Calculated properties

InO9W3 (#183)
functional: r2SCAN+U
plasma frequency: 3.39 eV
rms Fermi velocity: 7.56 ×10⁵ m/s
resistivity times mean free path: 32.4 ×10⁻¹⁶ Ω m²
lowest plasma frequency: 2.64 eV
highest plasma frequency: 4.54 eV
resistivity times mean free path along best axis: 18.5 ×10⁻¹⁶ Ω m²

AlNiS2 (#122)
functional: DFT (LDA)
density of states within about 0.4 eV of the Fermi level: 0.659 states/eV per atom
spin polarisation near the Fermi level: -50.56 %
largest spin moment on one atom: 0.757 μB

AlInO2Ti6 (#38)
functional: DFT-PBEsol
formation energy: -1.30 eV/atom

KN7P4 (#62), 600 K
functional: DFT-r2SCAN
frequency below which heat is carried (50%): 128 cm-1
frequency below which heat is carried (90%): 449 cm-1

CoGaMg (#74)
functional: DFT-PBEsol
remark: the magnetic order is undecided
magnetic moment: 0.30 μB/atom

Sc3Cu2Au (P4/mmm)
functional: DFT-r2SCAN
elastic constant (C11): 146 GPa
elastic constant (C12): 77.4 GPa
elastic constant (C13): 81.5 GPa
elastic constant (C33): 145 GPa
elastic constant (C44): 54.0 GPa
elastic constant (C66): 54.2 GPa

ErMnSi (#62)
functional: DFT-r2SCAN
remark: 4f moments left out
log moment slope with log volume: 0.73
hydrostatic bulk modulus: 87.9 GPa

Ni6Sc2Si (#164)
functional: DFT-r2SCAN
colour CIELAB (L*): 82
colour CIELAB (a*): 1
colour CIELAB (b*): 2
colour CIELAB (C*): 2